Calculated properties

- Ba2GeSe4 (space group Ama2, no. 40), (001)-plane biaxial strain: -2.4%: r²SCAN lattice constant a 10.46 Å, lattice constant b 10.80 Å, lattice constant c 7.915 Å, density 4.926 g/cm³, mean distance to the nearest neighbour 2.590 Å, shortest distance from Ba to its first shell of neighbours 3.133 Å
- ZrSnS2 (space group R-3m, no. 166): r²SCAN mean Bader charge (Zr) 2.01 e, mean Bader charge (Sn) 0.40 e, mean Bader charge (S) -1.20 e
- largely disordered AlHf on an amorphous Al2O3 substrate, with 4.5 O/nm² at the interface: r²SCAN (remark: a learned potential made the glass; this method failed its lab check) effective work function 3.406 eV
- BaPd4Al8 (space group I4/mmm): r²SCAN quadrupole coupling size (Pd) 80.7 MHz, highest NQR line (Pd) 24.1 MHz
- BaZrTeO6 (space group P-31c, no. 163): r²SCAN rms displacement along one axis at 298 K (Ba) 0.103 Å, rms displacement along one axis at 298 K (Zr) 0.087 Å, rms displacement along one axis at 298 K (Te) 0.075 Å, rms displacement along one axis at 298 K (O) 0.102 Å
- Sc10Bi3Te3 (space group P-62m, no. 189): r2SCAN+rVV10 surface energy of the lowest termination of the easiest face 0.90 J/m²
- BaIrSb2 (space group Cmcm, no. 63), (010)-oriented surface: r2SCAN+rVV10 surface energy 0.77 J/m2
- Ti2ZnGa (space group P4/mmm, no. 123), Ga_Ti[0] center, 32-atom simulation cell: r²SCAN density of states within about 0.4 eV of the Fermi level 0.740 states/eV per atom
- C4H6O3S2 (space group P21/c, no. 14): r2SCAN+rVV10 mean Bader charge (C) 0.52 e, mean Bader charge (H) 0.19 e, mean Bader charge (O) -1.21 e, mean Bader charge (S) 0.22 e
- cuprous chromite (space group R-3m, no. 166): r2SCAN+U shear modulus 57 GPa, Young's modulus 155 GPa
- Cs2TlCl3 (space group R-3c): r²SCAN r2SCAN gap without the coupling 4.01 eV
- ScTlGeF6 (space group P312, no. 149): HSE06+BSE binding energy of the lowest direct exciton 1.465 eV, energy of the lowest bright exciton 4.193 eV, refractive index at 589 nm with excitons 1.824